| Compound | Symmetry | Method | Remark | Result | experimental value |
|---|---|---|---|---|---|
| KTlCd2Cl6 | C2/c | r²SCAN+rVV10 | - | energy above the ground-state hull 82 meV/atom; cohesion energy 2.90 eV per atom; crystal density 4.09 g/cm^3; ΔHf (incl. SOC) -1.498 eV per atom | - |
| Rb6SeBr2Cl2 | C2/m | r²SCAN+rVV10 | - | energy above the ground-state hull 69 meV/atom; cohesion energy 3.03 eV per atom; crystal density 2.90 g/cm^3 | - |
| Rb3LiTl4Cl8 | C2/m | r²SCAN+rVV10 | - | energy above the ground-state hull 75 meV/atom; cohesion energy 3.16 eV per atom; crystal density 4.47 g/cm^3; ΔHf (incl. SOC) -1.610 eV per atom | - |
| Na2PaBr6 | P4_2/mnm | r²SCAN+rVV10 | - | energy above the ground-state hull 12 meV/atom; cohesion energy 3.74 eV per atom; crystal density 4.22 g/cm^3; ΔHf (incl. SOC) -1.732 eV per atom | - |
| AcMn2SnO6 | P1 | r²SCAN+U | - | energy above the ground-state hull 93 meV/atom; crystal density 7.08 g/cm^3; ΔHf (incl. SOC) -2.404 eV per atom | - |
| Na3La2(BO3)3 | Amm2 | DFT-r2SCAN | - | energy above the ground-state hull 0.0 meV/atom; cohesion energy 6.11 eV per atom; crystal density 4.09 g/cm^3 | - |
| MgIn2S4 (magnesium thioindate) | I-42m | r²SCAN+rVV10 | - | energy above the ground-state hull 60 meV/atom; cohesion energy 3.77 eV per atom; crystal density 3.65 g/cm^3 | MgIn2S4 (spinel, Fd-3m): density 4.132 g/cm³ (X-ray density) |
| Fr2HfS3 | Cmcm | r²SCAN+rVV10 | - | energy above the ground-state hull 0.0 meV/atom; crystal density 5.86 g/cm^3; ΔHf (incl. SOC) -1.737 eV per atom | - |
| Cs2SrThO4 | P2/m | DFT-r2SCAN | - | energy above the ground-state hull 0.0 meV/atom; cohesion energy 5.33 eV per atom; crystal density 6.42 g/cm^3; ΔHf (incl. SOC) -2.775 eV per atom | - |
| SrIn2PaCl8 | Pmmm | r²SCAN+rVV10 | - | energy above the ground-state hull 53 meV/atom; cohesion energy 4.02 eV per atom; crystal density 3.98 g/cm^3; ΔHf (incl. SOC) -1.962 eV per atom | - |
| CaMnOSe | Pca2_1 | DFT-r2SCAN | - | energy above the ground-state hull 7 meV/atom; cohesion energy 4.78 eV per atom; crystal density 4.01 g/cm^3 | - |
| TbBe3P3 | R-3 | DFT-r2SCAN | 4f levels left out | energy above the ground-state hull 0.0 meV/atom; crystal density 4.05 g/cm^3 | - |
| Ba8RhP3I4 | R-3m | r²SCAN+rVV10 | - | energy above the ground-state hull 0.0 meV/atom; cohesion energy 4.03 eV per atom; crystal density 4.78 g/cm^3; ΔHf (incl. SOC) -1.522 eV per atom | - |
| Ba2YInTe5 | Cmc2_1 | r²SCAN+rVV10 | - | energy above the ground-state hull 0.0 meV/atom; cohesion energy 4.23 eV per atom; crystal density 5.68 g/cm^3; ΔHf (incl. SOC) -1.565 eV per atom | - |
| Cu2ZnGeTeS3 | Cm | DFT-r2SCAN | - | energy above the ground-state hull 52 meV/atom; cohesion energy 3.47 eV per atom; crystal density 4.96 g/cm^3; ΔHf (incl. SOC) -0.438 eV per atom | - |
| Ag2PdF7 | C2/c | DFT-r2SCAN | - | energy above the ground-state hull 63 meV/atom; cohesion energy 2.95 eV per atom; crystal density 4.95 g/cm^3 | - |
| MnWO3Cl2 | Cmcm | r²SCAN+U | - | energy above the ground-state hull 69 meV/atom; crystal density 4.69 g/cm^3 | - |
| Li2CdUCl8 | P2/m | r²SCAN+U | - | energy above the ground-state hull 40 meV/atom; crystal density 3.59 g/cm^3 | - |
| AmTeO5 | P-1 | DFT-r2SCAN | - | energy above the ground-state hull 17 meV/atom; cohesion energy 4.52 eV per atom; crystal density 7.79 g/cm^3; ΔHf (incl. SOC) -1.888 eV per atom | - |
| La7Y5Nb4O28 | Pm | DFT-r2SCAN | - | energy above the ground-state hull 0.0 meV/atom; cohesion energy 7.10 eV per atom; crystal density 5.90 g/cm^3 | - |
| Fr2PdF4 | P4/mmm | DFT-r2SCAN | - | energy above the ground-state hull 0.0 meV/atom; crystal density 5.69 g/cm^3; ΔHf (incl. SOC) -2.332 eV per atom | - |
| ScCl3·6H2O | P21/c | r²SCAN+rVV10 | - | energy above the ground-state hull 0.0 meV/atom; cohesion energy 3.79 eV per atom; crystal density 1.78 g/cm^3 | - |
| CsBiMgSe3 | P2_1/m | r²SCAN+rVV10 | - | energy above the ground-state hull 24 meV/atom; cohesion energy 3.30 eV per atom; crystal density 4.96 g/cm^3; ΔHf (incl. SOC) -1.043 eV per atom | - |
| α-Na2CuP2O7 | - | DFT-r2SCAN | - | energy above the ground-state hull 6 meV/atom; cohesion energy 4.89 eV per atom; crystal density 3.13 g/cm^3 | - |
| CaFeP2O7 | P-1 | r²SCAN+U | - | energy above the ground-state hull 0.0 meV/atom; crystal density 3.53 g/cm^3 | - |
| KInGeO4 | P2_1/m | DFT-r2SCAN | - | energy above the ground-state hull 90 meV/atom; cohesion energy 4.45 eV per atom; crystal density 4.42 g/cm^3 | - |
| C16H13BrFN3O2S | P-1 | r²SCAN+rVV10 | - | energy above the ground-state hull 343 meV/atom; cohesion energy 4.95 eV per atom; crystal density 1.70 g/cm^3 | - |
| KTl2MnCl6 | P-1 | r²SCAN+U+rVV10 | - | energy above the ground-state hull 80 meV/atom; crystal density 4.22 g/cm^3; ΔHf (incl. SOC) -1.382 eV per atom | - |
| C10H6Cd2O10 | C2/c | r²SCAN+rVV10 | - | energy above the ground-state hull 136 meV/atom; cohesion energy 5.20 eV per atom; crystal density 3.05 g/cm^3 | - |
| Sr2MnNbO6 | I4/m | r²SCAN+U | - | energy above the ground-state hull 0.0 meV/atom; crystal density 5.57 g/cm^3 | - |
| K3GdP2S8 | P2_1 | r²SCAN+rVV10 | - | energy above the ground-state hull 0.0 meV/atom; cohesion energy 4.01 eV per atom; crystal density 2.81 g/cm^3 | - |
| Ac3Al2MoO9 | P-3m1 | r²SCAN+U | - | energy above the ground-state hull 26 meV/atom; crystal density 8.80 g/cm^3; ΔHf (incl. SOC) -3.407 eV per atom | - |